First-principles data

| compound | space group | functional | remark | highest optical phonon frequency at Γ [cm⁻¹] |
|---|---|---|---|---|
| FeGe2O4 | Imma | r2SCAN+U | has imaginary modes; without LO-TO splitting | 630 |
| Sc4PdAg | Cmmm, No. 65 | r2SCAN | without LO-TO splitting | 226 |
| TaNb5Fe2 | I4/mmm, No. 139 | HSE06 | without LO-TO splitting | 240 |
| TiTa4Cr5 | P4/mmm, No. 123 | PET-OMat-S (machine-learned potential) | without LO-TO splitting | 269 |
| A15 Ta3Au | - | MACE-MPA-0 (machine-learned potential) | without LO-TO splitting | 88 |
| GdCuMnGe2 | I-4m2, No. 119 | PET-OMat-S (machine-learned potential) | without LO-TO splitting | 249 |
| CuBr3 | R-3m, No. 166 | r2SCAN | without LO-TO splitting | 176 |
| Tutton salt Rb2Mn(SO4)2·6H2O | - | r2SCAN+U | without LO-TO splitting | 3489 |
| In4BiSb3 | P-43m, No. 215 | LDA | without LO-TO splitting | 173 |
| MgTiSiO5 | Cc, No. 9 | r2SCAN | without LO-TO splitting | 1009 |
| pyrochlore lutetium titanate | Fd-3m, No. 227 | HSE06 | without LO-TO splitting | 815 |
| La5Mo4O16 | P1 | r2SCAN+U | without LO-TO splitting | 755 |